PBEsol run on Cr₃MnSn₂ (space group P4mm) finished: density of states within about 0.2 eV of the Fermi level = 1.016 states/eV per atom, shear modulus (Hill average) = 83.79 GPa, Young's modulus (Hill average) = 219.9 GPa, elastic constant C11 = 301.7 GPa, elastic constant C12 = 124.2 GPa, elastic constant C13 = 160.3 GPa
r²SCAN run on ErIrSn (space group P-62m), (10-10) surface, ending in Er over Ir finished: surface energy = 1.5 J/m²
r²SCAN run on Hf₃Co₆Ga₂ (space group Im-3m) finished: magnetisation = 0.46 T, spin polarisation at Fermi level = -37 %
PBEsol run on Fe₃Co₂Pd (space group P2/m) finished: magnetic moment = 2.0 μB per atom
r2SCAN with HSE06's shift run on amorphous Hf58Al42 oxynitride with 50% N (remark: a learned potential made the glass) finished: theoretical Tauc gap = 3.615 eV, refractive index at 633 nm = 2.271
PBEsol run on Ni₂Pd₃Au (space group Cmmm) finished: formation energy = 0.0 eV per atom
r²SCAN run on CuCoCr4S8 (space group F-43m) finished: elastic constant (C11) = 144 GPa, elastic constant (C12) = 68.0 GPa, elastic constant (C44) = 41.9 GPa
MS-PBEl run on CoAsS4 (space group C2/m) finished: electron effective mass = 1.88 electron masses
r²SCAN run on LiV₃Co₄Sb₄ (space group I-42m) finished: energy above hull = 0.0 meV/atom, cohesive energy = 4.03 eV/atom, density = 7.68 g/cm³, formation energy with spin-orbit coupling = -0.303 eV/atom
r²SCAN run on DySCl (space group P2₁/c) finished: formation energy = -2.5 eV per atom
r2SCAN+rVV10 run on non-crystalline Hf-La-Al-Zr-O (cation ratio Hf:La:Al:Zr = 42:31:15:12) (remark: a learned potential made the glass; this method failed its lab check; its conductivities tend to be low) finished: Allen-Feldman thermal conductivity (100 K) = 0.390 W/(m K), Allen-Feldman thermal conductivity (150 K) = 0.538 W/(m K), Allen-Feldman thermal conductivity (200 K) = 0.648 W/(m K), Allen-Feldman thermal conductivity (250 K) = 0.725 W/(m K), Allen-Feldman thermal conductivity (400 K) = 0.848 W/(m K), Allen-Feldman thermal conductivity (500 K) = 0.885 W/(m K)
r2SCAN+U run on NaCaMoF₆ (space group P-31c) finished: electron mass (in the ab plane) = 0.81 m_e, electron mass (along c) = 0.80 m_e